Computed values

When Zn₃Ag₉Sr (space group C2/m) is calculated with r2SCAN, the Re(ε) at 633 nm is -19 and the dielectric loss factor ε″ at 633 nm wavelength is 11.